compound  space group  case  functional  mean hole mass by G0W0 [mₑ]
PoSe2  P-3m1  start: r²SCAN, carriers: holes  G0W0@r2SCAN, with spin-orbit coupling where it matters, averaged at 300 K, over all directions  0.25